HSE06+D3(BJ) gives GaAlNBi in Pmn21 (using the GaAlNSb cell parameters) a calculated bandgap of 0.00 eV.

HSE06 hybrid DFT predicts that PdO2 in P42/mnm has a calculated bandgap of 0.43 eV.

r2SCAN meta-GGA gives Cs2SeOF4 in Cmcm a calculated bandgap of 5.66 eV.

HSE06 hybrid DFT gives BaB2SiTe6 in P1 (on the lattice of BaB2SiSe6) a calculated bandgap of 1.12 eV.

HSE06 hybrid DFT predicts that Pd4TiZr2P4 in Pm has a calculated bandgap of 0.00 eV.

HSE12s predicts that Al2PdRhFe2Hf2 in P-4m2 has a calculated bandgap of 0.00 eV.

Experiment gives As2O3 (P21/c) a band gap of 4.0 eV (monoclinic). DD-r2SCANH with spin-orbit coupling gives claudetite I (arsenic trioxide) (lattice parameters and atomic positions from r2SCAN+rVV10) a calculated bandgap of 6.09 eV.

rev-vdW-DF2 gives SnMoS2Se2 in P-3m1 a calculated bandgap of 0.00 eV.

HSE06 hybrid DFT predicts that Bi3AsS6 in P21/m has a calculated bandgap of 1.06 eV.

OFR2 predicts that GaNiRu2Zr4 in R-3m has a calculated bandgap of 0.00 eV.

WC gives TiZr2C3 in I4/mmm a calculated bandgap of 0.00 eV.

DFT (PBEsol) predicts that ZnCdSeTe in Pmm2 has a calculated bandgap of 0.48 eV.